Simulation summary

r²SCAN run on PdPtGe2 in P21/m finished: ħω_p = 4.74 eV, RMS Fermi velocity = 7.35 ×10⁵ m/s, ρ0λ product = 17.0 ×10⁻¹⁶ Ω m², ħω_p,min = 4.15 eV, maximum plasma frequency = 5.16 eV, best-axis ρλ = 14.6 ×10⁻¹⁶ Ω m²
HISS run on Co2NbB4 in #71 finished: volume = 8.1 Å³/atom
r²SCAN run on Ru9WV2 in #160 finished: mean Bader charge on vanadium atoms = 1.17 e, mean Bader charge on tungsten atoms = 0.90 e, mean Bader charge on ruthenium atoms = -0.36 e
r²SCAN+U run on UGeO4 in #141 finished: electron effective mass = 7.10 m0
r²SCAN+rVV10 run on Fr2NaSbBr6 in Fm-3m finished: highest NQR transition frequency for Br = 89.1 MHz
band alignment in G0W0 (on r²SCAN's bands) run on W2ZrO8 (0001) surface in #164 finished: surface IP (G0W0) = 10.60 eV, G0W0 electron affinity of the most stable surface = 4.83 eV
r²SCAN run on Bi2ZrHf3P2 in #156 finished: mean density of states in a window of roughly ±0.2 eV centred on EF = 0.252 states/eV per atom
r²SCAN+rVV10 run on film of fcc Pt(110) on tetragonal MnF2(100) (remark: this method failed a lab check: work of separation) finished: work of separation W_sep = 0.93 J/m²